Computed values

monoclinic MgBaNaGeN3 (C2/m, monoclinic) was studied in r2SCAN, where its unit-cell volume (Z = 4) equals 412.4 Å³.

Within r2SCAN, tetragonal strontium metaniobate (SrNb2O6) (P4/mmm, tetragonal) is found to have a unit-cell volume of 123.5 Å³ and a number of atoms in the cell of 9.

Within PBEsol, Co3S4 (Fd-3m) is found to have a unit-cell volume (Z = 8) of 765.5 Å³ and a volume per atom of 13.67 Å³.

monoclinic Ga2TlI3 (P2_1/m, monoclinic) was studied in r2SCAN+rVV10, where its unit-cell volume equals 410.6 Å³ and its number of atoms in the cell equals 12.

KYO2 (P63/mmc) was studied in r2SCAN+D3(BJ)-ATM, where its unit-cell volume (Z = 2) equals 126.9 Å³.

Within r2SCAN, tetragonal HgHf (P4/nmm, tetragonal) is found to have a unit-cell volume (Z = 6) of 263.0 Å³.

Within r2SCAN, rhombohedral AmFrF6 (R-3, rhombohedral) is found to have a unit-cell volume (hexagonal axes, 24 atoms) of 479.0 Å³.

Within HSE06, monoclinic AlGaZnGeN4 (Pc, monoclinic) is found to have a unit-cell volume of 177.6 Å³ and a number of atoms in the cell of 16.

PbSi3O8 (P2/m) was studied in LDA, where its unit-cell volume equals 108.7 Å³ and its number of formula units Z equals 1.

cubic CuSi2 (Fm-3m, cubic) was studied in OFR2, where its unit-cell volume (12 atoms) equals 176.3 Å³ and its volume per atom equals 14.69 Å³.

Within SCAN, Heusler InHfPd2 is found to have a unit-cell volume (Z = 4) of 275.4 Å³.

Within PBEsol, half-Heusler SnAuMg (F-43m, cubic) is found to have a unit-cell volume (12 atoms) of 264.1 Å³ and a volume per atom of 22.01 Å³.

monoclinic AlInCu2O4 (P2/m, monoclinic) was studied in MACE-MPA-0+D3(BJ) (machine-learned potential), where its unit-cell volume equals 95.87 Å³ and its number of formula units Z equals 1.

Within PET-OMat-S (machine-learned potential), ScIn3N4 (Pm-3m) is found to have a unit-cell volume of 101.6 Å³ and a number of atoms in the cell of 8.

zincblende niobium nitride (F-43m, cubic) was studied in r2SCAN, where its unit-cell volume (Z = 4) equals 107.1 Å³.

rhombohedral GeSiC2 (R3m, rhombohedral) was studied in SevenNet-0 (machine-learned potential), where its unit-cell volume (hexagonal axes) equals 136.5 Å³ and its number of atoms in the cell equals 12.

Within PET-OMat-S+D3(BJ) (machine-learned potential), trigonal Ga4Se3S (P3m1, trigonal) is found to have a unit-cell volume of 189.7 Å³ and a number of formula units Z of 1.

Within r2SCAN, cubic ZnNi6Mn (Fm-3m, cubic) is found to have a unit-cell volume of 353.9 Å³, a number of formula units Z of 4 and a volume per atom of 11.06 Å³.

tetragonal IrLiRb2Cl6 (I4/m, tetragonal) was studied in HSE06 (remark: doubtful), where its unit-cell volume (Z = 2) equals 495.6 Å³.

Within rVV10, monoclinic Mg2BrI3 (Pm, monoclinic) is found to have a unit-cell volume (6 atoms) of 198.2 Å³.

Within r2SCAN, URh2Ge2 (I4/mmm) is found to have a unit-cell volume (10 atoms) of 176.9 Å³ and a volume per atom of 17.69 Å³.

gallium antimonide (GaSb) was studied in RPBE+D3, where its unit-cell volume equals 236.4 Å³ and its number of atoms in the cell equals 8.

Within PBEsol, monoclinic Zn3NaKO4 (Cm, monoclinic) is found to have a unit-cell volume (Z = 2) of 240.1 Å³.

orthorhombic Cd2CaBaF8 (Pmmm, orthorhombic) was studied in r2SCAN, where its unit-cell volume (12 atoms) equals 176.5 Å³.

tetragonal InYAg2Se4 (I-4, tetragonal) was studied in r2SCAN, where its unit-cell volume equals 467.8 Å³ and its number of formula units Z equals 2.

trigonal B3SbN2As2 (P3m1, trigonal) was studied in GFN1-xTB (tight binding), where its unit-cell volume (8 atoms) equals 96.95 Å³.

Within EAM (force field), orthorhombic Pt3NiTa6 (Amm2, orthorhombic) is found to have a unit-cell volume of 334.9 Å³ and a number of formula units Z of 2.

Within r2SCAN, tetragonal Ga3Ru (P4_2/mnm, tetragonal) is found to have a unit-cell volume of 280.8 Å³, a number of formula units Z of 4 and a volume per atom of 17.55 Å³.

hexagonal Zn3HgS4 (P6_3mc, hexagonal) was studied in r2SCAN+rVV10, where its unit-cell volume equals 332.0 Å³ and its number of formula units Z equals 2.

orthorhombic Li2BC5 (Cmcm, orthorhombic) was studied in PBE, where its unit-cell volume (32 atoms) equals 250.6 Å³.

Within r2SCAN, triclinic Pb3P4O13 (P-1, triclinic) is found to have a unit-cell volume (40 atoms) of 556.0 Å³.

orthorhombic GaLiF4 (Cmmm, orthorhombic) was studied in r2SCAN, where its unit-cell volume (Z = 2) equals 124.8 Å³ and its volume per atom equals 10.40 Å³.